At the PBEsol level, ThCr2Si2-type SrCo2Si2 shows a unit cell volume (10 atoms) of 159.1 Å³. At the vdW-DF3-opt2 level, Hf4SiC2 (#63) shows a volume of the unit cell of 427.2 Å³, a number of formula units Z of 4 and a volume per atom of 15.26 Å³. According to r2SCAN+U, Ca4Mn3SnO12 (#14) has a unit cell volume of 436.0 Å³, a number of formula units Z of 2 and a volume per atom of 10.90 Å³. According to r2SCAN+U, MnAl2TiO6 (#146) has a volume of the conventional unit cell (hexagonal axes) of 288.6 Å³ and a number of formula units Z of 3. At the r²SCAN level, RuSb4 (#20) shows a cell volume of 510.4 Å³ and a number of atoms in the cell of 20. At the PBE+D3(BJ) level, CuInI4 (#166) shows a cell volume V (hexagonal axes, Z = 6) of 1136 Å³. According to EAM (force field), Al2Cu (P-3m1) has a conventional cell volume of 41.34 Å³ and a number of atoms in the cell of 3. According to MACE-MPA-0 (machine-learned potential), HfSi3C2Ge2 (Cm) has a volume of the conventional unit cell (Z = 2) of 238.9 Å³ and a volume per atom of 14.93 Å³.